Q: What does r2SCAN give for K2BaGeO4 [I-4]?
A: The unit cell volume (Z = 2) is 317.8 Å³.

Task: estimate the r2SCAN result for TiPd3Pt6 [P21/m].
Answer: cell volume V 302.8 Å³, number of formula units Z 2 and volume per atom 15.14 Å³

Q: What does PBEsol give for YLaSe₃ [Fdd2, no. 43]?
A: The unit cell volume (Z = 16) is 2471 Å³.

Q: What does HSE06 give for ThCaSbAs [R3m, no. 160]?
A: The unit cell volume (hexagonal axes) is 360.0 Å³, the number of atoms in the cell is 12 and the volume per atom is 30.00 Å³.

Task: estimate the r2SCAN result for Al32O47 [P1].
Answer: volume of the unit cell 678.6 Å³ and number of formula units Z 1

Task: estimate the PBEsol result for CoIrScGe [F4̄3m, no. 216].
Answer: unit-cell volume (16 atoms) 223.5 Å³

Task: estimate the r2SCAN result for Ga₂AuLa₃ [P4/mmm, no. 123].
Answer: unit-cell volume 161.2 Å³ and number of formula units Z 1

Q: What does PBEsol give for Ba2LaNbO6 [C2/m]?
A: The unit cell volume (Z = 2) is 316.0 Å³ and the volume per atom is 15.80 Å³.

Task: estimate the rev-vdW-DF2 result for TlOH·H₂O [Cmc2₁, no. 36].
Answer: conventional cell volume (24 atoms) 280.8 Å³

Q: What does PBEsol give for Heusler AlTaNi₂?
A: The cell volume V (16 atoms) is 207.4 Å³.

Q: What does r2SCAN give for SrCs₂H₄ [I4/mmm, no. 139]?
A: The unit cell volume (Z = 2) is 367.4 Å³.

Q: What does r2SCAN give for Zn₆Ni₇Ge₂ [Fd3̄m, no. 227]?
A: The conventional cell volume is 1468 Å³ and the number of formula units Z is 8.